{"compound": "RbLa2CoO5", "space_group": "P4/mbm, No. 127", "method": "r2SCAN+U shifted to the HSE06 gap", "static refractive index n(0)": 2.12, "ε_∞": 4.50, "refractive index at 589 nm": 2.21, "birefringence in the long-wavelength limit": 0.090, "birefringence Δn at 589 nm": 0.135, "Abbe number (ν_d)": 15}
{"compound": "Cs2BiWO4(PO4)", "space_group": "Ibca", "method": "r2SCAN shifted to the HSE06 gap + spin-orbit coupling", "static refractive index n(0)": 1.82, "ε_∞": 3.32, "refractive index at 589 nm": 1.86, "birefringence in the long-wavelength limit": 0.043, "birefringence Δn at 589 nm": 0.047, "Abbe number (ν_d)": 32}
{"compound": "YIrF6", "space_group": "R-3, No. 148", "method": "r2SCAN shifted to the HSE06 gap + spin-orbit coupling", "static refractive index n(0)": 1.56, "ε_∞": 2.44, "refractive index at 589 nm": 1.58, "birefringence in the long-wavelength limit": 0.019, "birefringence Δn at 589 nm": 0.020, "Abbe number (ν_d)": 64}
{"compound": "Y3FeAlS7", "space_group": "P6_3, No. 173", "method": "r2SCAN shifted to the HSE06 gap", "static refractive index n(0)": 2.38, "ε_∞": 5.67, "refractive index at 589 nm": 2.48, "birefringence in the long-wavelength limit": 0.044, "birefringence Δn at 589 nm": 0.063, "energy at which direct absorption first reaches 1 per micrometre [eV]": 2.86}
{"compound": "CaTiN2", "space_group": "P4/nmm, No. 129", "method": "r2SCAN shifted to the HSE06 gap", "static refractive index n(0)": 2.60, "ε_∞": 6.78, "refractive index at 589 nm": 2.98, "birefringence in the long-wavelength limit": 0.073, "birefringence Δn at 589 nm": 0.242, "energy at which direct absorption first reaches 1 per micrometre [eV]": 1.94}
{"compound": "RuSe2Br6", "space_group": "C2/m, No. 12", "method": "r2SCAN+rVV10 shifted to the HSE06 gap", "static refractive index n(0)": 2.47, "ε_∞": 6.10, "refractive index at 589 nm": 2.82, "birefringence in the long-wavelength limit": 0.444, "birefringence Δn at 589 nm": 0.691, "energy at which direct absorption first reaches 1 per micrometre [eV]": 2.28}
{"compound": "Hg11Ga4As4Br16", "space_group": "C2/m, No. 12", "method": "r2SCAN+rVV10 shifted to the HSE06 gap", "static refractive index n(0)": 2.35, "ε_∞": 5.51, "refractive index at 589 nm": 2.68, "birefringence in the long-wavelength limit": 0.431, "birefringence Δn at 589 nm": 0.909, "energy at which direct absorption first reaches 1 per micrometre [eV]": 2.26}
{"compound": "LiLaPaN3", "space_group": "Cmcm, No. 63", "method": "r2SCAN shifted to the HSE06 gap", "static refractive index n(0)": 2.69, "ε_∞": 7.22, "refractive index at 589 nm": 2.88, "birefringence in the long-wavelength limit": 0.264, "birefringence Δn at 589 nm": 0.341, "energy at which direct absorption first reaches 1 per micrometre [eV]": 2.62}
{"compound": "Hg3GeTe2F6", "space_group": "P-3m1, No. 164", "method": "r2SCAN+rVV10 shifted to the HSE06 gap", "static refractive index n(0)": 2.33, "ε_∞": 5.41, "refractive index at 589 nm": 2.50, "birefringence in the long-wavelength limit": 0.001, "birefringence Δn at 589 nm": 0.006, "Abbe number (ν_d)": 9.8}
{"compound": "Rb3DyHo2S6", "space_group": "C2/m, No. 12", "method": "r2SCAN+rVV10 shifted to the HSE06 gap", "static refractive index n(0)": 2.15, "ε_∞": 4.62, "refractive index at 589 nm": 2.25, "birefringence in the long-wavelength limit": 0.084, "birefringence Δn at 589 nm": 0.106, "Abbe number (ν_d)": 16}
{"compound": "MnAlO(PO4)", "space_group": "P2_1/c, No. 14", "method": "r2SCAN+U shifted to the HSE06 gap", "static refractive index n(0)": 1.59, "ε_∞": 2.52, "refractive index at 589 nm": 1.60, "birefringence in the long-wavelength limit": 0.016, "birefringence Δn at 589 nm": 0.017, "Abbe number (ν_d)": 67}
{"compound": "Na2Ag2ThTe4", "space_group": "C2/m, No. 12", "method": "r2SCAN+rVV10 shifted to the HSE06 gap", "static refractive index n(0)": 2.84, "ε_∞": 8.09, "refractive index at 589 nm": 3.49, "birefringence in the long-wavelength limit": 0.073, "birefringence Δn at 589 nm": 0.470, "energy at which direct absorption first reaches 1 per micrometre [eV]": 1.80}
{"compound": "TlCrO4Br", "space_group": "C2/m, No. 12", "method": "r2SCAN shifted to the HSE06 gap", "static refractive index n(0)": 2.17, "ε_∞": 4.70, "refractive index at 589 nm": 2.32, "birefringence in the long-wavelength limit": 0.132, "birefringence Δn at 589 nm": 0.127, "energy at which direct absorption first reaches 1 per micrometre [eV]": 2.63}
{"compound": "Lu2Te4O11", "space_group": "C2/c, No. 15", "method": "r2SCAN shifted to the HSE06 gap", "static refractive index n(0)": 2.11, "ε_∞": 4.45, "refractive index at 589 nm": 2.17, "birefringence in the long-wavelength limit": 0.236, "birefringence Δn at 589 nm": 0.262, "Abbe number (ν_d)": 27}
{"compound": "Pb2(CO3)F2", "space_group": "Pbcn, No. 60", "method": "r2SCAN shifted to the HSE06 gap + spin-orbit coupling", "static refractive index n(0)": 1.95, "ε_∞": 3.80, "refractive index at 589 nm": 2.00, "birefringence in the long-wavelength limit": 0.116, "birefringence Δn at 589 nm": 0.126, "Abbe number (ν_d)": 28}
{"compound": "Cs2PbCd2Se4", "space_group": "C2/m", "method": "r2SCAN+rVV10 shifted to the HSE06 gap", "static refractive index n(0)": 2.45, "ε_∞": 6.01, "refractive index at 589 nm": 2.66, "birefringence in the long-wavelength limit": 0.069, "birefringence Δn at 589 nm": 0.089, "energy at which direct absorption first reaches 1 per micrometre [eV]": 2.74}